Computed values

According to r²SCAN, TbPd5Sb in P4/mmm has a mass per unit volume of 10.69 g/cm³, a decomposition energy (negative if stable) of 3 meV per atom and an electronic density of states at the Fermi level N(E$_F$) of 0.24 per eV per atom.